First-principles data

crystal, space group, system, functional, remark, result, measured
C₂₀H₂₅NO₅, "P1, No. 1", -, r2SCAN+rVV10, -, hull distance 233 meV per atom; cohesive energy (E_coh) 4.73 eV/atom; mass density 1.42 g cm⁻³, -
Hf₄IrAu, "P4/mmm, No. 123", "In-on-Au substitution, 11.1% In", PBEsol, -, density of states N(E) averaged over approximately EF ± 0.4 eV 0.585 states/eV per atom, -
TlCrTe₂, "Fd-3m, No. 227", -, r2SCAN+rVV10, -, shear modulus of elasticity 25 GPa; Young's modulus 63 GPa, -
CeFe₂Ge₂, "I4/mmm, No. 139", -, HSE06, -, calculated E_gap 0.0 eV, "band gap = 0 eV (ThCr2Si2 type, a metal, no gap)"
HfAuCuZn, "F-43m, No. 216", -, optB86b-vdW, -, lowest zone-center optical phonon frequency (negative if imaginary) 111.0 cm-1, -
Sc3InO, Pmmm, -, r2SCAN, -, atomic volume 18 Å³ per atom, -
Pb₃Bi₂Te₆, "R-3m, No. 166", -, r2SCAN+rVV10 shifted to the HSE06 gap, -, no(589 nm) 7.28; refractive index n in the crystallographic c direction at λ = 589 nm 8.52, -
CaCuAuSn₂, "P2/c, No. 13", 2 + 2 superlattice, PBEsol, -, incompressibility 70 GPa, -
C₄H₅N₃O₂, "P1, No. 1", -, HSE06+BSE, -, ground-state direct-exciton binding energy 2.693 eV; EX (lowest bright state) 2.292 eV, -
SrIrAl₂, "Cmcm, No. 63", -, r2SCAN, -, interband imaginary permittivity ε″ at 0.5 eV 48; interband imaginary permittivity ε″ at 0.75 eV 38; interband imaginary permittivity ε″ at 1 eV 26; interband imaginary permittivity ε″ at 1.25 eV 22; interband imaginary permittivity ε″ at 1.5 eV 19; interband imaginary permittivity ε″ at 2 eV 6.6, -
FeVF₆, "R-3, No. 148", -, r2SCAN+U, -, vibrational free energy F_vib at T = 50 K 55 meV per atom; vibrational free energy F_vib at T = 100 K 53 meV per atom; vibrational free energy F_vib at T = 200 K 43 meV per atom; vibrational free energy F_vib at T = 298 K 24 meV per atom; vibrational free energy F_vib at T = 600 K -71 meV per atom; vibrational free energy F_vib at T = 1000 K -255 meV per atom, -
YMgIn, "P-62m, No. 189", electrons in the conduction band, HSE06+SOC, -, thermopower S with 1e+18 carriers/cm³ at 900 K -23 μV/K; thermopower S with 1e+19 carriers/cm³ at 900 K -24 μV/K; thermopower S with 1e+20 carriers/cm³ at 900 K -26 μV/K; thermopower S with 1e+21 carriers/cm³ at 900 K -41 μV/K, -
NdHO, "P4/nmm, No. 129", at 600 K, r2SCAN, -, wavenumber below which vibrational modes carry 50% of the heat current 59 cm-1; wavenumber below which vibrational modes carry 90% of the heat current 136 cm-1, -
4Hb-TaS₂, "P6₃/mmc, No. 194", -, HSE06+D3(BJ), -, lowest zone-center optical phonon frequency (negative if imaginary) 26.25 cm-1, -
ordered ZnSnAs₀.₅P₁.₅, "C2, No. 5", "Ni-on-Sn substitution, in the growth that favours it most", r2SCAN with HSE06 band edges, further charges may be stable, midgap formation energy 1.64 eV, -
Sr2CePaO6, P21/c, -, HSE06, -, calculated lowest direct bandgap 2.97 eV, -